DFT results

When GaV<sub>2</sub>O<sub>4</sub>F in C2/m is calculated with r2SCAN+U, the formation energy from the elements is -2.5 eV atom⁻¹.

We ran r2SCAN+rVV10 on sodium hexachlorostannate(IV) in P2<sub>1</sub>/c and found that its average volume of sodium atoms by Bader partitioning is 9.6 Å^3, its average volume of tin atoms by Bader partitioning is 12.3 Å^3 and its average volume of chlorine atoms by Bader partitioning is 30.9 Å^3.

When Pd<sub>6</sub>PtZn in P4/mmm is calculated with r2SCAN meta-GGA, the ratio of absorption cross-section to particle volume for a small sphere suspended in water at wavelengths of 400 to 700 nm is 17 μm²/μm³ and the ratio of absorption cross-section to particle volume for a small sphere suspended in water at wavelengths of 700 to 1350 nm is 3.1 μm²/μm³.

When a (11-20) slab of InAl<sub>3</sub>As<sub>3</sub>Sb in P3m1 (6.2 Å film) is calculated with DFT-LDA (remark: doubtful: it includes the strain energy of another functional's geometry), the surface energy σ is 0.7 J m⁻².

When a neutral native S interstitial (S<sub>i</sub>) in ZrMoS<sub>4</sub> in P-3m1 (48-atom cell) is calculated with r2SCAN+rVV10 (remark: doubtful: the cells may differ in a second way, such as a distortion that only some of them made, so their differences needn't come from the stated change), the greatest distance moved by any host atom is 1.158 angstrom.

We ran r2SCAN meta-GGA on damiaoite (PtIn<sub>2</sub>) (+1.5% shear strain between [110] and [001]) and found that its lowest optical-branch frequency at the BZ center (negative for an imaginary mode) is 134.4 1/cm.

We ran r2SCAN meta-GGA on NaPb<sub>3</sub>PmO<sub>5</sub> in Pmma and found that its formation energy from the elements is -1.8 eV atom⁻¹.

As measured, AgInTe2 (I-42d) has a formation enthalpy of -123 kJ/mol. We ran revPBE+D3 on AgInTe2 in I-42d and found that its formation energy from the elements is -0.1 eV atom⁻¹.

We ran r2SCAN meta-GGA on Hf<sub>2</sub>MoPd in P4/mmm and found that its Hf 5d PDOS at E<sub>F</sub> (states/eV/Hf atom) is 0.47, its Mo 4d PDOS at E<sub>F</sub> (states/eV/Mo atom) is 1.00 and its Pd 4d PDOS at E<sub>F</sub> (states/eV/Pd atom) is 0.14.

When double perovskite cesium sodium yttrium chloride is calculated with HSE06 hybrid DFT, the calculated band-gap energy is 6.5 eV.

We ran r2SCAN+rVV10 on 3R graphite (carbon) (at 600 K) and found that its median free path of the heat carriers is 59 nm, its median v<sub>g</sub> (heat carriers) is 12 km s⁻¹ and its κ-weighted median phonon relaxation time is 3.4 ps.

We ran r2SCAN+rVV10 on K<sub>2</sub>CeCuCl<sub>8</sub> in P-1 and found that its ΔE to next VB (same spin) is 0.08 eV.